## ordered Ge0.5Si0.5 (Pmma)
r2SCAN shifted to the HSE06 gap results
calculated absorption onset relative to the band gap: 1.16 eV
threshold energy for direct absorption of 10 per micrometer: 2.71 eV
direct contribution to the absorption coefficient at 589 nm: 1.3 per μm
ideal PCE at 0.5 μm absorber thickness (direct transitions only): 13.1 %

## K2NbSi6O15 (P-1)
r2SCAN shifted to the HSE06 gap results
calculated absorption onset relative to the band gap: 3.87 eV
threshold energy for direct absorption of 10 per micrometer: 6.50 eV
direct contribution to the absorption coefficient at 589 nm: 0.00 per μm
ideal PCE at 0.5 μm absorber thickness (direct transitions only): 1.4 %

## CaLa3Co2O8 (Cm)
r2SCAN+U shifted to the HSE06 gap results
calculated absorption onset relative to the band gap: 0.26 eV
threshold energy for direct absorption of 10 per micrometer: 1.80 eV
direct contribution to the absorption coefficient at 589 nm: 30 per μm
ideal PCE at 0.5 μm absorber thickness (direct transitions only): 22.5 %

## NaZr2TiF11 (C2/m)
r2SCAN+U shifted to the HSE06 gap results
calculated absorption onset relative to the band gap: 0.02 eV
threshold energy for direct absorption of 10 per micrometer: 2.27 eV
ideal PCE at 0.5 μm absorber thickness (direct transitions only): 22.7 %

## tellurium(II) bromide (P1)
r2SCAN+rVV10 shifted to the HSE06 gap results
calculated absorption onset relative to the band gap: 0.00 eV
threshold energy for direct absorption of 10 per micrometer: 2.07 eV
ideal PCE at 0.5 μm absorber thickness (direct transitions only): 24.4 %

## LiTaSeS (P63mc)
r2SCAN shifted to the HSE06 gap results
calculated absorption onset relative to the band gap: 0.93 eV
threshold energy for direct absorption of 10 per micrometer: 2.02 eV
ideal PCE at 0.5 μm absorber thickness (direct transitions only): 10.1 %

## AcBiOSe2 (P4/nmm)
r2SCAN shifted to the HSE06 gap with spin–orbit coupling results
calculated absorption onset relative to the band gap: 0.04 eV
threshold energy for direct absorption of 10 per micrometer: 1.16 eV
direct contribution to the absorption coefficient at 589 nm: 66 per μm
ideal PCE at 0.5 μm absorber thickness (direct transitions only): 13.4 %

## SrPdO3 (R-3c)
r2SCAN shifted to the HSE06 gap results
calculated absorption onset relative to the band gap: 0.12 eV
threshold energy for direct absorption of 10 per micrometer: 1.52 eV
direct contribution to the absorption coefficient at 589 nm: 73 per μm
ideal PCE at 0.5 μm absorber thickness (direct transitions only): 29.7 %

## Nd2OsO5 (I4/m)
r2SCAN shifted to the HSE06 gap results
remark: 4f levels left out
calculated absorption onset relative to the band gap: 0.15 eV
threshold energy for direct absorption of 10 per micrometer: 2.38 eV
direct contribution to the absorption coefficient at 589 nm: 1.8 per μm
ideal PCE at 0.5 μm absorber thickness (direct transitions only): 16.3 %

## NaInTe (Cmcm)
r2SCAN+rVV10 shifted to the HSE06 gap results
calculated absorption onset relative to the band gap: 0.10 eV
ideal PCE at 0.5 μm absorber thickness (direct transitions only): 7.7 %

## K2Ni3S4 (Fmmm)
r2SCAN shifted to the HSE06 gap results
calculated absorption onset relative to the band gap: 0.38 eV
threshold energy for direct absorption of 10 per micrometer: 2.84 eV
direct contribution to the absorption coefficient at 589 nm: 0.00 per μm
ideal PCE at 0.5 μm absorber thickness (direct transitions only): 10.0 %

## K2Pu2HfSe6 (C2/m)
r2SCAN+rVV10 shifted to the HSE06 gap results
calculated absorption onset relative to the band gap: 0.09 eV
threshold energy for direct absorption of 10 per micrometer: 2.89 eV
direct contribution to the absorption coefficient at 589 nm: 0.00 per μm
ideal PCE at 0.5 μm absorber thickness (direct transitions only): 15.7 %